First-principles data

crystal  symmetry  system  method  result
cubic WNi4Ir  F-43m  -  r2SCAN + SOC  mL(W) with spins along the a direction 0.013 μ_B; mL(Ni) with spins along the a direction 0.015 μ_B; mL(Ir) with spins along the a direction 0.050 μ_B
hexagonal Ba4OBr6  P63mc  -  r2SCAN+rVV10  energy offset between the first and second valence bands 0.00 eV
cubic Tl3TaS4  I-43m  vacancy-mediated Tl self-diffusion, ion charge: 1, path: the easiest  HSE06 on a learned potential's paths  diffusion barrier 0.14 eV
tetragonal Ca2PtAl4Ge2  I4/mmm  -  r2SCAN  bulk modulus B0 76 GPa
tetragonal NiAl3SiN5  P-421m  -  r2SCAN  magnetic moment per atom 0.00 μ_B/atom
tetragonal LaNiAuSi2  I-4m2  -  r2SCAN  n(Au 5d) per atom summed over filled states 9.5; occupied Au 5d band centre relative to EF -5.87 eV; n(Si 3p) per atom summed over filled states 3.0; occupied Si 3p band centre relative to EF -3.58 eV
monoclinic Sr2GdSbO6  P21/c  -  r2SCAN and HSE06  largest ωLO among the polar modes 708 cm⁻¹
rhombohedral CaGa2As2  R-3m  -  HSE06  theoretical VBM–CBM gap 0.40 eV
orthorhombic EuAuIn2  Cmcm  -  r2SCAN  Eu-5d N(EF) per eV per Eu atom 0.46; Eu-4f N(EF) per eV per Eu atom 0.58; Au-5d N(EF) per eV per Au atom 0.054; In-5s N(EF) per eV per In atom 0.043; In-5p N(EF) per eV per In atom 0.30
Cs2RbAu3Sb2  R-3m  -  r2SCAN+rVV10  average volume per atom 35.3 A^3/atom
monoclinic dysprosium(III) tungstate (Dy2W3O12)  C2/c  -  r2SCAN  rms displacement of O along the a axis at 298 K 0.098 Å; root mean square displacement (RMSD) of O along the crystallographic b axis at 298 K 0.097 Å; O c-axis RMS displacement at 298 K 0.098 Å
ZnTiMo(PO4)3  R3c  -  r2SCAN+U shifted to the HSE06 gap  electronic dielectric constant 3.68; optical anisotropy Δn in the long-wavelength limit 0.115; optical anisotropy Δn (589 nm) 1.071; E_onset (direct absorption, α = 1/μm) 1.52 eV; theoretical excess of the optical onset over the energy gap 0.01 eV